DFT results

DFT (r2SCAN) gives monoclinic MgMn₅Se₆ (space group C2/m, no. 12) a net magnetic moment of 0.00 μB/atom. r²SCAN with HSE06 band edges predicts that Co on Sc's site in Sc2Se3 (space group Fddd) (site 16g at 0.12 0.12 0.04) has a zero phonon line (hole capture at charge -2) of 1.16 eV, a relaxation energy (hole capture at charge -2) of 0.40 eV, a mean phonon energy (hole capture at charge -2) of 26 meV, a lower bound on the Huang Rhys factor (hole capture at charge -2) of 15.3, a classical barrier to nonradiative capture (hole capture at charge -2) of 0.37 eV and an emission peak if radiative (hole capture at charge -2) of 0.77 eV. hybrid DFT (HSE06) gives W on Nb's site in amorphous Nb2O5 (mean over sites) (remark: this method missed its lab check; a learned potential made the glass) a vertical level above valence band (charge 0 to +1) of 2.92 eV and a vertical level below conduction band (charge 0 to +1) of 1.41 eV. DFT (r2SCAN) gives Sc3PtGa2AlGe2 (space group Amm2) a mean Bader charge (Sc) of 1.51 e, a mean Bader charge (Pt) of -2.53 e, a mean Bader charge (Ga) of -0.02 e, a mean Bader charge (Al) of 1.70 e and a mean Bader charge (Ge) of -1.83 e. DFT (r2SCAN) predicts that Mg3Pd2Au3 (space group Pmmm) has an elastic constant (C11) of 153 GPa, an elastic constant (C12) of 88.9 GPa, an elastic constant (C13) of 108 GPa, an elastic constant (C22) of 152 GPa, an elastic constant (C23) of 102 GPa and an elastic constant (C33) of 147 GPa. r²SCAN+U gives rhombohedral Mg₄Mn₉O₁₃ (space group R3m, no. 160) a nearest neighbours (Mg–O) of 2.13 Å and a nearest neighbours (Mn–O) of 2.21 Å. PBE0 predicts that tetragonal HgZnSn₂Sb₄ (space group I-4, no. 82) (remark: doubtful: the k-mesh, or the interpolation on it, may be too coarse) has a calculated band gap of 0.44 eV. r²SCAN + SOC predicts that tetragonal VCrRu (space group P4/nmm, no. 129) has an orbital moments (spins along c, V) of -0.007 μB and an orbital moments (spins along a, V) of -0.006 μB. phonons at Γ and the response to a field (r²SCAN+rVV10) predicts that trigonal LiBa₆ScTe₄S₆ (space group P-3, no. 147) (temperature: 600, bands: hse06, carriers: electrons, doping: 19) has a static permittivity, as AMSET was given it of 14.4 and a polar phonon's effective energy of 23 meV. r²SCAN + SOC predicts that conduction-band electrons in rhombohedral GaSiTe (space group R-3m, no. 166) (remark: The undoped crystal's own electrons and holes change the coefficient by 10 μV/K or more up to 10¹⁸ per cm³ at 900 K, and the second set's often at heavier doping and lower temperature too. Those values hang on the gap, and on giving electrons and holes the same relaxation time. r2SCAN usually makes a gap too narrow. HSE06 gives these bands a gap of 1.08 eV) has a Seebeck coefficient at 300 K (doping 1e+18 per cm³) of -482 μV/K, a Seebeck coefficient at 300 K (doping 1e+19 per cm³) of -287 μV/K, a Seebeck coefficient at 300 K (doping 1e+20 per cm³) of -118 μV/K and a Seebeck coefficient at 300 K (doping 1e+21 per cm³) of -47 μV/K. r²SCAN+U gives a (100) slab of cubic TiV₂O₄ (space group Fd-3m, no. 227) (top layer Ti, then V₂O₄ and, on the other side, top layer V₂O₄, then Ti) a mean surface energy of 1.70 J/m², an empty surface states below conduction bottom of 0.69 eV and a mean tensile surface stress averaged over directions of 1.7 N/m. DFT (r2SCAN) gives orthorhombic LaYPtZn (space group Amm2, no. 38) a bulk modulus of 72 GPa. DFT (r2SCAN) gives trigonal Ba₃AlSb₂O₉ (space group P-3m1, no. 164) an interband ε2 (0.5 eV) of 0.00, an interband ε2 (0.75 eV) of 0.00, an interband ε2 (1 eV) of 0.00, an interband ε2 (1.25 eV) of 0.00, an interband ε2 (1.5 eV) of 0.22 and an interband ε2 (2 eV) of 2.1. r²SCAN+rVV10 gives ZrO₂–Y₂O₃ glass (95.3 mol% ZrO₂, 4.7 mol% Y₂O₃) (remark: a learned potential made the glass; this method failed its lab check; its conductivities tend to be low) a Allen-Feldman thermal conductivity (100 K) of 0.513 W/(m K), a Allen-Feldman thermal conductivity (150 K) of 0.738 W/(m K), a Allen-Feldman thermal conductivity (200 K) of 0.897 W/(m K), a Allen-Feldman thermal conductivity (250 K) of 1.01 W/(m K), a Allen-Feldman thermal conductivity (400 K) of 1.17 W/(m K) and a Allen-Feldman thermal conductivity (500 K) of 1.22 W/(m K). r²SCAN+rVV10 gives Rb3Ac2NpSe6 (space group C2/m) a magnetisation of 0.11 T. r²SCAN+rVV10 predicts that triclinic C₄N₅S₃ (space group P-1, no. 2) has a net magnetic moment of 0.00 μB/atom.